* MnIn15Te7Se16Cl [Cm]: r2SCAN+rVV10 conventional cell volume (Z = 2) 2705 Å³
* ordered Zr2Si0.5Ge0.5 [I422, #97]: HSE06 cell volume 235.0 Å³, number of atoms in the cell 12
* MgBaO2 [P4/nmm, #129]: optB88-vdW unit cell volume (Z = 2) 121.3 Å³
* HfSi3C3Sn [R3m, #160]: rev-vdW-DF2 unit-cell volume (hexagonal axes) 331.9 Å³, number of formula units Z 3
* Zn2Mg5S7 [Immm, #71]: PBEsol unit cell volume (28 atoms) 474.0 Å³
* NbLiS3 [R-3, #148]: PET-OMat-S (machine-learned potential) cell volume (hexagonal axes, Z = 6) 601.0 Å³
* TiKPCl [R3m, #160]: PET-OMat-S (machine-learned potential) unit cell volume (hexagonal axes, 12 atoms) 280.0 Å³, volume per atom 23.33 Å³
* Zn2CaP2 [P-3m1, #164]: r2SCAN unit cell volume 95.00 Å³, number of atoms in the cell 5
* LaNiGa2 [Cmmm]: r2SCAN cell volume V (16 atoms) 315.3 Å³
* Cs2Te5 [Cmcm]: HSEsol volume of the conventional unit cell (28 atoms) 1147 Å³
* Al4CuPt3 [R3, #146]: vdW-DF2 cell volume V (hexagonal axes) 380.4 Å³, number of atoms in the cell 24, volume per atom 15.85 Å³
* Cs2SnBiAs [Pbam]: r2SCAN conventional cell volume 913.6 Å³, number of atoms in the cell 20
* CuPd2Li [P4/mmm, #123]: PBEsol conventional cell volume (Z = 1) 51.32 Å³
* LiCeIrH6 [F-43m]: r2SCAN cell volume (36 atoms) 372.6 Å³
* BaNb2O11P2 [R-3m, #166]: r2SCAN cell volume (hexagonal axes, 48 atoms) 706.6 Å³
* IrBi2Te5 [P2/m, #10]: r2SCAN+rVV10 cell volume V 2497 Å³, number of formula units Z 10
* cubic ZrO2: PBEsol unit-cell volume (12 atoms) 129.9 Å³
* AlSc4YN6 [Pm, #6]: PBE volume of the conventional unit cell 140.1 Å³, number of atoms in the cell 12
* Ca2O2Br2Cl [Cm]: PBEsol unit cell volume (Z = 2) 309.0 Å³
* wurtz-stannite CdAg2SiS4: r2SCAN+rVV10 unit cell volume (Z = 2) 349.9 Å³
* cubic Hf3N4 [I-43d, #220]: r2SCAN unit cell volume (Z = 4) 300.2 Å³
* TiV2S3 [P63/mmc]: PBE volume of the conventional unit cell 166.8 Å³, number of atoms in the cell 12
* CuAuLu2 [Pmc21, #26]: HSEsol unit cell volume (Z = 2) 169.1 Å³
* Sn4Ag [Ccce, #68]: r2SCAN unit cell volume 515.0 Å³, number of formula units Z 4